| crystal | symmetry | system | theory | remark | result | experimental value |
|---|---|---|---|---|---|---|
| Cr3Ir | Pm-3n | neutral vacancy on the iridium sublattice (V_Ir), Ir-rich | r²SCAN | - | change in total magnetization 0.0 μ_B | - |
| Sc3CuAg2 | P4/mmm | - | r²SCAN | - | D(E_F) 0.67 per eV per atom | - |
| Y4Pd12P | Im-3m | - | r²SCAN | - | interband contribution to ε_2 at 3 eV 14; interband contribution to ε_2 at 5 eV 7.9 | - |
| TiNiGe | Pnma | - | r2SCAN + spin-orbit coupling | The undoped crystal's own electrons and holes change the coefficient by 10 μV/K or more up to 10²¹ per cm³ at 300 K, up to 10²¹ at 600 K and up to 10²¹ at 900 K, and the second set's often at heavier doping and lower temperature too. Those values, of which some even have their sign reversed, hang on the overlap, and on giving electrons and holes the same relaxation time. HSE06 gives these bands no gap | intrinsic c-axis conductivity normalised by the relaxation time τ at room temperature 16 ×10¹⁸ per Ω m s; intrinsic c-axis conductivity normalised by the relaxation time τ at 600 K 22 ×10¹⁸ per Ω m s; intrinsic c-axis conductivity normalised by the relaxation time τ at 900 K 30 ×10¹⁸ per Ω m s | - |
| amorphous Hf48Al40La12 oxide | - | - | r²SCAN | a learned potential made the glass | static dielectric constant 16.094 | - |
| V4Mo3Rh | Pmmm | - | r²SCAN | - | average Bader volume per V atom 10.4 Å3; average Bader volume per Mo atom 17.5 Å3; average Bader volume per Rh atom 18.7 Å3 | - |
| benitoite (BaTiSi3O9) | - | (11-20) surface plane | r²SCAN | - | E_vac − E_VBM 6.47 eV | - |
| Ac4BCl5 | Immm | - | r2SCAN+rVV10 | - | shortest Ac–B bond length 2.84 Å; shortest Ac–Cl bond length 3.00 Å | - |
| TiNbIn2 | P4/mmm | - | r²SCAN | - | C11 138 GPa; C12 88.2 GPa; C13 88.3 GPa; C33 175 GPa; C44 86.9 GPa; C66 92.4 GPa | - |
| V7W2Mo2 | C2/m | (001) surface plane, film 5.7 angstroms in thickness | HSE06 | doubtful: it includes the strain energy of another functional's geometry | surface energy σ 3.20 J/m2 | - |
| rhodochrosite (manganese(II) carbonate) | - | - | LDA, Reuss's bound, as under hydrostatic pressure | - | B_0 114 GPa | bulk modulus 114 GPa (rhodochrosite) |
| ZnCoO3 | C2/c | - | r2SCAN+U | - | ⟨q_Bader⟩(Zn) 1.36 e; ⟨q_Bader⟩(Co) 1.68 e; ⟨q_Bader⟩(O) -1.02 e | - |
| Hf3Ge | P42/n | at 600 K | r²SCAN | - | median phonon MFP for thermal transport 15 nm; median heat-carrier speed 2.1 km/s; median τ of heat-carrying phonons 7.5 ps | - |
| Na2Ni7O14 | P-1 | - | r2SCAN+U | - | ⟨q_Bader⟩(Na) 0.91 e; ⟨q_Bader⟩(Ni) 1.51 e; ⟨q_Bader⟩(O) -0.89 e | - |
| Ga0.9375In0.0625As/In0.5Ga0.5As0.6875P0.3125 heterojunction grown on GaP0.5Sb0.5(001) | - | - | HSE06 + spin-orbit coupling | - | barrier height for electrons going from Ga0.9375In0.0625As to In0.5Ga0.5As0.6875P0.3125 -0.0370 eV; barrier height for holes going from Ga0.9375In0.0625As to In0.5Ga0.5As0.6875P0.3125 0.149 eV; computed band gap E_g of Ga0.9375In0.0625As 0.943 eV; computed band gap E_g of In0.5Ga0.5As0.6875P0.3125 1.05 eV | - |
| Sc3O4Br | Cmcm | - | r²SCAN | - | computed E_gap 4.60 eV | - |
| Bi8In3Nb4WO28 | P1 | - | r²SCAN | - | B_0 84 GPa | - |
| LaCoAl | C2/m | - | r²SCAN | - | colour parameter L* 76; color coordinate a* 1; CIELAB b* -1; C*_ab 1 | - |
| K2AgSb | Cmcm | hole transport | HSE06 + spin-orbit coupling | - | Seebeck coefficient α for a doping density of 1e+18/cm³ at room temperature 604 μV/K; Seebeck coefficient α for a doping density of 1e+19/cm³ at room temperature 409 μV/K; Seebeck coefficient α for a doping density of 1e+20/cm³ at room temperature 238 μV/K; Seebeck coefficient α for a doping density of 1e+21/cm³ at room temperature 134 μV/K | - |
| manganese diboride | P6/mmm | substitutional bromine on the boron site (Br_B), 1 out of 16 | r²SCAN | - | electronic DOS in a window of about ±0.4 eV centered on the Fermi energy 0.268 states/eV per atom; near-E_F spin polarization 7.80 %; net spin magnetic moment per cell 0.110 μ_B; maximum local spin moment 3.664 μ_B | - |
| Cu2MgSiTeSe3 | Cm | Si vacancy | HSE06 | - | charge-state transition level (+2/+1) referenced to the VBM 0.54 eV; charge-state transition level (+2/+1) under the CBM 1.24 eV; charge-state transition level (-1/-2) referenced to the VBM 0.92 eV; charge-state transition level (-1/-2) under the CBM 0.86 eV; charge-state transition level (-2/-3) referenced to the VBM 1.51 eV; charge-state transition level (-2/-3) under the CBM 0.27 eV | - |
| Ba2VS4 | P21/m | substitutional chromium on the vanadium site (Cr_V), 1 out of 4 | optB88-vdW | - | electronic DOS in a window of about ±0.4 eV centered on the Fermi energy 0.357 states/eV per atom; near-E_F spin polarization 95.09 %; net spin magnetic moment per cell 4.999 μ_B; maximum local spin moment 2.003 μ_B | - |
| ScMg2CSb | P4/mmm | - | r²SCAN | - | interband contribution to ε_2 at 0.5 eV 4.7; interband contribution to ε_2 at 0.75 eV 5.5; interband contribution to ε_2 at 1 eV 5.8; interband contribution to ε_2 at 1.25 eV 9.6; interband contribution to ε_2 at 1.5 eV 14; interband contribution to ε_2 at 2 eV 16 | - |
| elpasolite Cs2NaScF6 | - | - | r²SCAN | The zero-point shift is larger than 1.5 eV, far beyond any that we have tested, so it's doubtful | temperature coefficient of the valence band edge at room temperature (fixed lattice) 1.02 meV/K; zero-point shift ΔE_VBM without lattice expansion 712 meV; fixed-lattice ΔE_VBM(300 K) 891 meV | - |
| cesium monouranate | I4/mmm | - | r²SCAN | - | volume per atom 20.7 Å³/atom | - |
| ScHfSb | P4/nmm | - | HSE06 | - | electronic DOS in a window of about ±0.4 eV centered on the Fermi energy 0.610 states/eV per atom | - |
| RuP2O7 | P-1 | - | r²SCAN | - | B_0 69 GPa | - |
| W3N2 | R-3m | - | MACE-MPA-0 (machine-learned potential) | doubtful: it relaxed to a cell whose proportions differ from the given one's by over 8% | volume per atom 11.3 Å³/atom | - |
| amorphous Zr60Bi40 oxide | - | - | r2SCAN+rVV10 | a learned potential made the glass; this method failed its lab check; its conductivities tend to be low | κ_AF at 600 K 0.829 W/mK | - |
| CuGaSnS4 | I-4 | - | r²SCAN | - | unsigned quadrupole coupling constant (QCC) of S 21.2 MHz; highest nuclear quadrupole resonance frequency of sulfur 11.7 MHz | - |
| TiCoRuGa | F-43m | - | r²SCAN | - | spectral reflectance R(λ) at 450 nm 57 %; spectral reflectance R(λ) at 550 nm 51 %; spectral reflectance R(λ) at 633 nm 54 %; spectral reflectance R(λ) at 650 nm 55 % | - |
| Na2TeCl5 | Cmcm | - | r2SCAN+rVV10 | - | Te 5s partial density of states at the Fermi level per eV per Te atom 0.006; Te 5p partial density of states at the Fermi level per eV per Te atom 0.30; Cl 3p partial density of states at the Fermi level per eV per Cl atom 0.037 | - |